Crystal; Symmetry; System; Theory; Result
GeO4Zn2; I-42d, tetragonal; (112)-oriented surface; r2SCAN; surface energy γ 1.21 J m-2
C20H15FN2O2; P-1, triclinic; -; r2SCAN+rVV10; "distance to the convex hull 260 meV per atom; cohesion energy 5.25 eV per atom; calculated density 1.49 g/cm^3"
Mg23Sc4; F-43m, cubic; -; r2SCAN; ΔHf 0.01 eV per atom
Zn0.375Cd0.625Se/Cd0.4375Mg0.5625S0.375Se0.625 on InP(001); -; -; HSE06+SOC; "conduction band discontinuity ΔEc (positive if higher in Cd0.4375Mg0.5625S0.375Se0.625) 0.455 eV; valence band discontinuity ΔEv (positive if higher in Zn0.375Cd0.625Se) 0.586 eV; calculated Eg(Zn0.375Cd0.625Se) 1.62 eV; calculated Eg(Cd0.4375Mg0.5625S0.375Se0.625) 2.66 eV"
Cu6MnSe8Ta; F-43m, cubic; -; r2SCAN; "phonon band center 153 1/cm; Debye temperature ΘD based on the mean phonon frequency ⟨ω⟩ 294 K; maximum phonon gap 50 1/cm; phonon zero-point energy EZP 28.5 meV per atom; cV(298 K) 0.303 kJ/(kg K)"
LaRuIn2; Cmcm; -; r2SCAN; "In 5s PDOS per atom integrated over occupied states 1.0; occupied In 5s band centre relative to EF -6.01 eV; In 5p PDOS per atom integrated over occupied states 2.0; occupied In 5p band centre relative to EF -2.68 eV"
Sc2ZrMo2C5; R3m; -; PBEsol with the coupling to phonons; Sommerfeld constant γ 24.56 mJ/(mol K²)
IrTe4V; Cm, monoclinic; -; r2SCAN+rVV10; "plasma energy ħω_p 1.87 eV; RMS Fermi velocity 2.63 ×10⁵ m/s; ρ0λ product 40.0 ×10⁻¹⁶ Ω m²; smallest intraband plasma frequency 1.10 eV; largest intraband plasma frequency 2.59 eV; ρλ along the most favorable axis 21.3 ×10⁻¹⁶ Ω m²"
BiTi; Pm-3m, cubic; -; rMS-RPBEl; volume 21.6 Å³/atom
AgCuLa2; Pmc21, orthorhombic; -; r2SCAN; "plasma energy ħω_p 2.23 eV; RMS Fermi velocity 3.18 ×10⁵ m/s; ρ0λ product 34.8 ×10⁻¹⁶ Ω m²; smallest intraband plasma frequency 1.91 eV; largest intraband plasma frequency 2.57 eV; ρλ along the most favorable axis 29.6 ×10⁻¹⁶ Ω m²"
Ca2Ni3Rh; R-3m, rhombohedral; -; r2SCAN; "magnetic moment on the nickel atom 0.15 Bohr magnetons; magnetic moment on the rhodium atom 0.05 Bohr magnetons"
KO9P3Sr; P-1, triclinic; -; r2SCAN+rVV10; bulk modulus 56 GPa